DFT results

Q: What does r²SCAN give for CrCoIr3 (P-1)?
A: The DOS at EF with SOC is 0.73 per eV per atom and the cohesive energy with SOC is 5.54 eV atom⁻¹.

Task: estimate the r2SCAN+rVV10 result for Ag2GaTeSe4 (P1).
Answer: DOS at EF with SOC 0.39 per eV per atom

Task: estimate the r²SCAN result for Ba2In3Sn2 (C2/m).
Answer: DOS at EF with SOC 0.35 per eV per atom

Task: estimate the r2SCAN+rVV10 result for Sn2TaSe6 (C2/m).
Answer: DOS at EF with SOC 0.19 per eV per atom

Q: What does r²SCAN give for Mg5Pt4Ge (P4/mmm)?
A: The DOS at EF with SOC is 0.32 per eV per atom.

Q: What does r²SCAN give for NbNiPt6 (Fmmm)?
A: The DOS at EF with SOC is 0.73 per eV per atom and the cohesive energy with SOC is 5.58 eV atom⁻¹.

Task: estimate the r²SCAN result for Ti2WCu (Fm-3m).
Answer: DOS at EF with SOC 0.77 per eV per atom and cohesive energy with SOC 5.19 eV atom⁻¹

Task: estimate the r²SCAN result for Hf5Sn3S (P63/mcm).
Answer: DOS at EF with SOC 0.32 per eV per atom

Task: estimate the r²SCAN result for PuPdIn (P63/mmc).
Answer: DOS at EF with SOC 0.89 per eV per atom

Q: What does r2SCAN+rVV10 give for SrAu2Sb2 (P21/m)?
A: The DOS at EF with SOC is 0.26 per eV per atom.

Task: estimate the r²SCAN result for YAu2Al (P63/mmc).
Answer: DOS at EF with SOC 0.46 per eV per atom

Task: estimate the r2SCAN+rVV10 result for Co2PtNb4Se12 (C2/m).
Answer: DOS at EF with SOC 0.15 per eV per atom

Q: What does r²SCAN give for Ta8Nb5 (P-1)?
A: The DOS at EF with SOC is 1.24 per eV per atom and the cohesive energy with SOC is 7.08 eV atom⁻¹.

Task: estimate the r2SCAN+rVV10 result for La2Os2Cl (P63/mmc).
Answer: DOS at EF with SOC 0.62 per eV per atom and cohesive energy with SOC 6.12 eV atom⁻¹

Task: estimate the r²SCAN result for HfZr2NiPd3As4 (Pm).
Answer: DOS at EF with SOC 0.10 per eV per atom

Task: estimate the r²SCAN result for Ca2Au4ZnGa3 (P-4m2).
Answer: DOS at EF with SOC 0.44 per eV per atom

Task: estimate the r²SCAN result for PdPt2Zn (P4/mmm).
Answer: DOS at EF with SOC 0.93 per eV per atom

Q: What does r²SCAN give for La4RuAu3 (P4/mmm)?
A: The DOS at EF with SOC is 0.71 per eV per atom.

Task: estimate the r2SCAN+rVV10 result for Pb2U3Se8 (C2/m).
Answer: DOS at EF with SOC 0.42 per eV per atom

Task: estimate the r²SCAN result for V2Co3Pt (Cmmm).
Answer: DOS at EF with SOC 0.68 per eV per atom and cohesive energy with SOC 4.87 eV atom⁻¹

Q: What does r²SCAN give for LaPd2Au2Zn (Cmmm)?
A: The DOS at EF with SOC is 0.42 per eV per atom.

Q: What does r²SCAN give for Y2Ta3Si4 (P21/c)?
A: The DOS at EF with SOC is 0.40 per eV per atom and the cohesive energy with SOC is 6.28 eV atom⁻¹.

Q: What does r²SCAN give for Mg5Au3In (P63/mcm)?
A: The DOS at EF with SOC is 0.24 per eV per atom.

Task: estimate the r²SCAN result for SrCaMg4Pt2 (Amm2).
Answer: DOS at EF with SOC 0.53 per eV per atom